crystal  space group  functional  result
potassium sodium plutonium oxide K₄NaPu₃O₁₂  Im-3m  r²SCAN  nearest-neighbour bond length d(Pu–O) 1.86 Å; nearest-neighbour bond length d(Na–O) 2.41 Å; nearest-neighbour bond length d(K–O) 3.01 Å
cesium indium bromide Cs₄InBr₅  I4  r²SCAN+rVV10  nearest-neighbour bond length d(In–Br) 2.86 Å; nearest-neighbour bond length d(Cs–Br) 3.57 Å
cesium silver iridium chloride CsAgIrCl₆  P312  r²SCAN+rVV10  nearest-neighbour bond length d(Ir–Cl) 2.33 Å; nearest-neighbour bond length d(Ag–Cl) 2.66 Å; nearest-neighbour bond length d(Cs–Cl) 3.41 Å
strontium yttrium plutonium nitride Sr₃Y₂PuN₆  C2/m  r²SCAN  nearest-neighbour bond length d(Pu–N) 2.22 Å; nearest-neighbour bond length d(Y–N) 2.42 Å; nearest-neighbour bond length d(Sr–N) 2.63 Å
strontium technetium bromide SrTcBr₆  C2/m  r²SCAN+rVV10  nearest-neighbour bond length d(Tc–Br) 2.49 Å; nearest-neighbour bond length d(Sr–Br) 3.03 Å
intermetallic Mg₅Au₃  P6₃/mcm  r²SCAN  nearest-neighbour bond length d(Mg–Au) 2.71 Å; nearest-neighbour spacing d(Mg–Mg) 2.80 Å
zirconium carbide Zr₃C₂  R-3m  r²SCAN  nearest-neighbour bond length d(Zr–C) 2.26 Å
gold indium antimonide Au₈InSb₂  P-1  r²SCAN  nearest-neighbour bond length d(Au–Sb) 2.69 Å; nearest-neighbour bond length d(Au–In) 2.91 Å
barium magnesium sulfide BaMgS₂  Cmcm  r²SCAN+rVV10  nearest-neighbour bond length d(Mg–S) 2.41 Å; nearest-neighbour bond length d(Ba–S) 3.19 Å
intermetallic Hf₆RhIn₂  P-62m  r²SCAN  nearest-neighbour bond length d(Hf–Rh) 2.65 Å; nearest-neighbour bond length d(Hf–In) 3.01 Å
CaVNiAs2  I-4m2  r²SCAN  nearest-neighbour bond length d(Ni–As) 2.40 Å; nearest-neighbour bond length d(V–As) 2.40 Å; nearest-neighbour bond length d(Ca–As) 3.20 Å
Cu2 O1 Se1 Sr1  Cmcm  r²SCAN  nearest-neighbour bond length d(Cu–O) 2.02 Å; nearest-neighbour bond length d(Cu–Se) 2.48 Å; nearest-neighbour bond length d(Sr–O) 2.64 Å